Calculated properties

## InZr3F15 (indium zirconium fluoride) (R-3c)
DFT-r2SCAN results
isochoric heat capacity CV at T = 50 K: 59 J/(mol K)
isochoric heat capacity CV at T = 100 K: 173 J/(mol K)
isochoric heat capacity CV at T = 200 K: 327 J/(mol K)
isochoric heat capacity CV at T = 298 K: 393 J/(mol K)
isochoric heat capacity CV at T = 600 K: 450 J/(mol K)
isochoric heat capacity CV at T = 1000 K: 466 J/(mol K)